Computed values

[r²SCAN+rVV10] LaSe (100) (Fm-3m)/KLaTe2 (10-14) (R-3m) junction: minimum distance across the interface d_min = 3.23 Å, interface dipole barrier = -0.69 eV
[r²SCAN+rVV10] Co2FeGa (100) (Fm-3m)/PbBrF (001) (P4/nmm) junction: minimum distance across the interface d_min = 2.55 Å, interface dipole barrier = -0.28 eV
[r²SCAN+rVV10] Au (111) (Fm-3m)/TlInSe2 (100) (I4/mcm) junction, coincidence cell 3: minimum distance across the interface d_min = 2.57 Å, interface dipole barrier = 0.158 eV
[r²SCAN+rVV10] Cs (110) (Im-3m)/ZnS (110) (F-43m) junction: minimum distance across the interface d_min = 3.29 Å, interface dipole barrier = -1.85 eV
[r²SCAN+rVV10] Co (100) (Fm-3m)/ZrO2 (001) (P4_2/nmc) junction: minimum distance across the interface d_min = 2.03 Å, interface dipole barrier = -0.16 eV
[r²SCAN+rVV10] ZnAl2O4 (111) (Fd-3m)/NdBO3 (011) (Pnma) junction: minimum distance across the interface d_min = 1.78 Å
[r²SCAN+rVV10] Pbcn Mo2C(101) on P42/nmc ZrO2(101): minimum distance across the interface d_min = 2.09 Å, interface dipole barrier = -0.237 eV
[r²SCAN+rVV10] Sc5Si3 (10-10) (P6_3/mcm)/Sc2O3 (110) (Ia-3) junction: minimum distance across the interface d_min = 2.05 Å, interface dipole barrier = 1.28 eV
[r²SCAN+rVV10] I41md NbAs(001) on P213 RuGe(100): minimum distance across the interface d_min = 2.58 Å
[r²SCAN+rVV10] Cu2ZnSnS4 (100) (I-4)/HfZrO4 (001) (P-1) [baddeleyite (001)] junction: minimum distance across the interface d_min = 1.92 Å
[r²SCAN+rVV10] ZnSiAs2 (100) (I-42d)/Ga2AsP (001) (P-4m2) [zincblende (100)] junction, coincidence cell 4: closest atomic contact across the interface = 2.32 Å, interface dipole potential step = -0.34 eV
[r²SCAN+rVV10] HfRu (100) (Pm-3m)/Ag2BaSnS4 (001) (I222) junction: minimum distance across the interface d_min = 2.55 Å, interface dipole barrier = 0.166 eV